Task: estimate the HSE06 result for an O-on-N substitution in Mg$_{2}$SrN$_{2}$ (space group P-3m1).
Answer: transition level ε(+1/0) measured from the VBM 2.90 eV and transition level ε(+1/0) measured down from the CBM 0.01 eV